Simulation summary

SevenNet-l3i5 (machine-learned potential) predicts that the Zr-Ti-Ag compound ZrTiAg$_8$ [C2/m, No. 12] has a unit cell volume of 364.1 Å³ and a number of atoms in the cell of 20.

r2SCAN meta-GGA predicts that TlAgHfTe3 [Cmc21] has a cell volume (Z = 4) of 726.7 Å³.

WC predicts that the W-Ir-Pt compound W$_2$IrPt [Pmmm, No. 47] has a unit cell volume (4 atoms) of 60.00 Å³.

r2SCAN+rVV10 predicts that NaAg$_2$Pr$_3$Br$_{12}$ (sodium silver praseodymium bromide) [P3, No. 143] has a unit cell volume (Z = 1) of 485.6 Å³ and a volume per atom of 26.98 Å³.

rev-vdW-DF2 gives MoNbS$_3$Se [P1, No. 1] a volume of the conventional unit cell (6 atoms) of 113.8 Å³.

HSE06 hybrid DFT gives TaNb3PN3 [Cm] a unit cell volume (16 atoms) of 190.6 Å³.

PET-MAD-S 1.6 (machine-learned potential) gives ScInN$_2$ (scandium indium nitride) [R$\bar{3}$m, No. 166] a volume of the unit cell (hexagonal axes) of 142.9 Å³, a number of formula units Z of 3 and a volume per atom of 11.90 Å³.

r2SCAN meta-GGA gives AlGa$_2$InP$_2$As$_2$ [Fmm2, No. 42] a volume of the conventional unit cell of 729.1 Å³ and a number of formula units Z of 4.

DFT (PBEsol) predicts that the Mo-W-Ru compound MoW$_2$Ru$_9$ [P$\bar{3}$m1, No. 164] has a unit cell volume (12 atoms) of 166.5 Å³ and a volume per atom of 13.88 Å³.

r2SCAN meta-GGA gives Cr$_3$RhN (chromium rhodium nitride) [Pm$\bar{3}$m, No. 221] a conventional cell volume of 60.55 Å³, a number of formula units Z of 1 and a volume per atom of 12.11 Å³.

r2SCAN meta-GGA predicts that YIrPdSi$_2$ (yttrium iridium palladium silicide) [I$\bar{4}$m2, No. 119] has a conventional cell volume (10 atoms) of 166.1 Å³.

mBEEF gives CaAg$_2$Te$_2$ (calcium silver telluride) [P$\bar{3}$m1, No. 164] a conventional cell volume (5 atoms) of 138.5 Å³.